| Crystal | Space group | Case | expt. | Functional | Remark | Result |
|---|---|---|---|---|---|---|
| Li2LaPrO2Te2 | P4mm | - | - | r²SCAN shifted to the HSE06 gap | - | long-wavelength limit of the optical refractive index n_∞ 2.40; ε_∞ 5.74; refractive index at 589 nm 2.54; birefringence in the long-wavelength limit 0.076; Δn at 589 nm 0.095; Abbe number (ν_d) 13 |
| monoclinic aluminum orthoniobate | - | - | - | AFQMC on cohesion (with the RPA's size correction) | - | auxiliary-field QMC cohesive energy E_coh 6.66 eV/atom; relative correlation contribution to the cohesive energy 37 % |
| rhombohedral IrLiNa2Cl6 | R3 | neutral V_Li defect, 40-site supercell, all Δμ = 0 relative to the elemental phases | - | PET-OMat-S (machine-learned potential) | - | E_form 3.00 eV |
| Ag3BO3 | R-3c | interstitial O | - | r²SCAN with HSE06 band edges | further charges may be stable | number of unpaired electrons in the 0 charge state 2; number of unpaired electrons in the -1 charge state 1; number of unpaired electrons in the -2 charge state 0.00 |
| monoclinic Sn4Zn4La3 | C2/m | - | - | r²SCAN | - | colour parameter L* 77; CIELAB a* 1; CIELAB yellow-blue coordinate b* -2; C*_ab 2 |
| rhombohedral NbBa3NaO6 | R-3c | - | - | r²SCAN | - | ⟨q_Bader⟩(Na) 0.86 e; ⟨q_Bader⟩(Ba) 1.55 e; ⟨q_Bader⟩(Nb) 2.78 e; ⟨q_Bader⟩(O) -1.38 e |
| orthorhombic MnLuKS3 | Cmcm | - | - | r²SCAN | - | energy above hull (E_hull) 32 meV atom⁻¹; cohesive energy 4.64 eV/atom; density ρ 4.16 g/cm³ |
| rhombohedral GaRhCr3V3 | R3 | lattice parameters set to V3Mo3RhGa values | - | r²SCAN | doubtful | nearest-neighbor distance averaged over all atoms 2.485 Å; mean Cr-site bond distance (CN = 14) 2.820 Å |
| tetragonal Sr3Ti2O7(001) on monoclinic Sc2Si2O7(110) | - | - | - | r²SCAN+rVV10 | - | interfacial work of separation 1.03 J m⁻²; smallest cross-interface atomic separation 1.96 Å; interface dipole -3.02 eV |
| tetragonal C25H20Cl4O8S4Si | I-4 | - | - | r²SCAN+rVV10 | - | electron effective mass in the ab plane 28 m₀; conduction-band effective mass along c 40 m₀ |
| cubic ReTeS | F-43m | electrons | - | HSE06+SOC | - | max. power factor/τ (T = 300 K) 6.6 ×10¹⁰ W/(m K² s); max. power factor/τ (T = 600 K) 15 ×10¹⁰ W/(m K² s); max. power factor/τ (T = 900 K) 23 ×10¹⁰ W/(m K² s) |
| tetragonal Ru2Y5Sb | I4/mcm | - | - | r²SCAN | - | Im ε_inter at ħω = 0.5 eV 53; Im ε_inter at ħω = 0.75 eV 42; Im ε_inter at ħω = 1 eV 30; Im ε_inter at ħω = 1.25 eV 27; Im ε_inter at ħω = 1.5 eV 26; Im ε_inter at ħω = 2 eV 20 |
| zinc-blende gallium monophosphide | F-43m | S_P-V_P complex | - | HSE06 | the host may rearrange around S_P–v_P(0); S_P–v_P(-1) can rearrange into a lower defect; the host may rearrange around S_P–v_P(-1); S_P–v_P can rearrange into a lower defect | charge-state transition level (-/0) referenced to the VBM 1.48 eV; charge-state transition level (-/0) under the CBM 0.76 eV |
| Ga4GeSb2Te | I-42m | - | - | r²SCAN and r²SCAN+rVV10 | - | ε_∞ 14.5; ionic part of the relative permittivity 1.90; optical index n 3.81; optical anisotropy Δn 0.020; R (below E_g) 0.341; optical polarizability 42.7 Å³ per formula unit |
| hexagonal GaSc4GeC2 | P-6m2 | - | - | PBEsol | - | lowest ω_opt(Γ) (< 0 if imaginary) 73.10 cm⁻¹ |
| hexagonal Ti3AlC2 (titanium aluminium carbide 312) | P6_3/mmc | - | shear modulus 124 GPa, Young's modulus 301 GPa (polycrystal, coarse-grained), Poisson's ratio 0.2 | r²SCAN+rVV10 | - | G_iso 140 GPa; Young's modulus (isotropic average) 331 GPa; isotropic Poisson ratio ν 0.178; elastic stiffness constant C11 385 GPa; elastic stiffness constant C12 81.2 GPa; elastic stiffness constant C13 72.9 GPa |
| orthorhombic InOBr (indium oxide bromide) | Pmmn | - | - | r²SCAN+rVV10 | - | electron effective mass m_e* along the a direction 0.25 m₀; conduction-band effective mass along c 0.31 m₀; electron mass parallel to the b-axis 0.31 m₀ |
| tetragonal SnBeAg2Se4 | I-4 | - | - | r²SCAN and r²SCAN+rVV10 | signs depend on the cell's orientation | EO coefficient r41 -5.78 pm/V; EO coefficient r63 -5.03 pm/V; EO coefficient r13 -4.29 pm/V; EO coefficient r51 -4.04 pm/V |
| ilmenite-type zinc metatitanate | R-3 | - | - | r²SCAN+rVV10 | - | magnetic moment 0.00 μB per atom |
| orthorhombic AlPd3Ti | Cmcm | - | - | r²SCAN | - | mean ε2 over 800–2500 nm (interband only, no Drude term) 31 |
| tetragonal Nb8LiO10 | I4_1/amd | - | - | r²SCAN | - | density of states at the Fermi level 0.40 per eV per atom |
| orthorhombic Pt3LaB | Imma | - | - | r²SCAN | - | principal EFG component V_zz at the La site -4.37 ×10²¹ V/m²; La-site field-gradient asymmetry parameter 0.97; absolute value of the nuclear quadrupole coupling constant of lanthanum 21.8 MHz; maximum lanthanum nuclear quadrupole resonance (NQR) frequency 4.20 MHz; principal EFG component V_zz at the B site -0.53 ×10²¹ V/m²; B-site field-gradient asymmetry parameter 0.04 |
| hexagonal MoTe2(0001) on cubic SrZrO3(100) | - | - | - | r²SCAN+rVV10 | - | interfacial work of separation 0.49 J m⁻²; smallest cross-interface atomic separation 3.26 Å; interface dipole 0.09 eV |
| monoclinic CuPtPdLa2 | P2_1/m | - | - | r²SCAN | - | ⟨q_Bader⟩(La) 1.45 e; ⟨q_Bader⟩(Pd) -1.05 e; ⟨q_Bader⟩(Pt) -1.62 e; ⟨q_Bader⟩(Cu) -0.22 e |